Calculated properties

Calculations on SrCaC2O6 in R-3 with DFT (r2SCAN) yield a conventional cell volume (hexagonal axes) of 399.8 Å³ and a number of atoms in the cell of 30.

Calculations on HgMgZn2S2Se2 in P1 with DFT (PBE) yield a conventional cell volume of 387.1 Å³, a number of formula units Z of 2 and a volume per atom of 24.19 Å³.

Calculations on Ba2AlIn3Se4Te4 in Pm with DFT (r2SCAN) yield a conventional cell volume of 492.4 Å³ and a number of formula units Z of 1.

Calculations on SiGe3 in P3m1 with PET-OMat-S (machine-learned potential) yield a conventional cell volume of 274.6 Å³ and a number of formula units Z of 3.

With hybrid DFT (HSE06), we obtain for tetragonal BeCd4SeTe4 in I-4m2 a conventional cell volume (Z = 2) of 623.9 Å³.

Calculations on 2H-NbS2 in P63/mmc with rVV10 yield a conventional cell volume of 118.4 Å³ and a number of formula units Z of 2.

With DFT (r2SCAN), we obtain for trigonal ZnSbAs in P3m1 a conventional cell volume (3 atoms) of 64.75 Å³.

With r2SCAN+rVV10, we obtain for BiSbTe3 in R3m a conventional cell volume (hexagonal axes, 15 atoms) of 509.3 Å³ and a volume per atom of 33.95 Å³.

Calculations on Mg5V3O8 in C2 with r2SCAN+U yield a conventional cell volume of 307.2 Å³, a number of atoms in the cell of 32 and a volume per atom of 9.600 Å³.

Calculations on orthorhombic HfSi6 in Pmn21 with DFT (r2SCAN) yield a conventional cell volume (Z = 2) of 270.2 Å³.

With DFT (r2SCAN), we obtain for rhombohedral Pd3IrY2 in R-3m a conventional cell volume (hexagonal axes, 18 atoms) of 330.7 Å³.

With DFT-LDA, we obtain for hexagonal CrNb2B6 in P6/mmm a conventional cell volume (9 atoms) of 75.76 Å³ and a volume per atom of 8.418 Å³.

With DFT (PBEsol), we obtain for tetragonal NiPtRu2 in P4/mmm a conventional cell volume (Z = 1) of 52.43 Å³ and a volume per atom of 13.11 Å³.

With PET-OMat-S (machine-learned potential), we obtain for tetragonal Pt4Co3Mo in I4/mmm a conventional cell volume of 222.0 Å³ and a number of formula units Z of 2.

Calculations on orthorhombic RuCa2O4 in Cmce with DFT (r2SCAN) yield a conventional cell volume (28 atoms) of 350.0 Å³.

With PET-MAD-S 1.6 (machine-learned potential), we obtain for monoclinic AlNbF5 in C2/m a conventional cell volume (Z = 2) of 180.6 Å³.

Calculations on orthorhombic ZnAu2CdBa in F222 with DFT (r2SCAN) yield a conventional cell volume (Z = 4) of 489.0 Å³.

Calculations on cubic TiPbO3 in Pm-3m with PBE+U yield a conventional cell volume (Z = 1) of 63.25 Å³ and a volume per atom of 12.65 Å³.

Calculations on orthorhombic Al2Ga2InP5 in Imm2 with DFT-LDA yield a conventional cell volume of 416.4 Å³, a number of atoms in the cell of 20 and a volume per atom of 20.82 Å³.

With DFT (r2SCAN), we obtain for monoclinic V2SrO6 in C2/m a conventional cell volume of 235.8 Å³ and a number of atoms in the cell of 18.

With DFT (PBEsol), we obtain for CuAg in Pmma a conventional cell volume (4 atoms) of 56.32 Å³.

With MS2, we obtain for CdI2-type CoBr2 a conventional cell volume (Z = 1) of 78.75 Å³.

With DFT (r2SCAN), we obtain for SrMgZnIn2 in I-4m2 a conventional cell volume of 259.8 Å³ and a number of formula units Z of 2.

With DFT (r2SCAN), we obtain for Ba2Mg6Al3 in P-62m a conventional cell volume (11 atoms) of 318.6 Å³ and a volume per atom of 28.96 Å³.

Calculations on trigonal In2GeSTe2 in P3m1 with DFT (r2SCAN) yield a conventional cell volume (Z = 1) of 164.2 Å³.

Calculations on Ca2CrTaO6 in C2/m with DFT (r2SCAN) yield a conventional cell volume of 232.1 Å³ and a number of formula units Z of 2.

With DFT (r2SCAN), we obtain for orthorhombic Co4Nb3Ge4 in Immm a conventional cell volume (22 atoms) of 302.5 Å³.

With OFR2, we obtain for HfPd2In in Fm-3m a conventional cell volume (Z = 4) of 275.1 Å³.

Calculations on triclinic C6H3N2SBr in P-1 with r2SCAN+rVV10 yield a conventional cell volume (26 atoms) of 326.8 Å³ and a volume per atom of 12.57 Å³.

With DFT (r2SCAN), we obtain for orthorhombic Nb4WTa in Cmmm a conventional cell volume of 211.0 Å³, a number of atoms in the cell of 12 and a volume per atom of 17.58 Å³.

With DFT (r2SCAN), we obtain for orthorhombic TaGaO4 in P21212 a conventional cell volume (12 atoms) of 128.9 Å³.

Calculations on monoclinic MoWTa3 in C2/m with DFT (r2SCAN) yield a conventional cell volume (Z = 4) of 339.9 Å³.